[r2SCAN+rVV10 and r2SCAN] W2MoSe2S4 in P3m1, No. 156: strongest Raman line = 247 cm-1, strongest Raman line percent of area = 38, strongest Raman line efficiency = 1500 ×10⁻⁹ per cm per sr, total Raman efficiency = 4000 ×10⁻⁹ per cm per sr, mean electronic permittivity = 10.91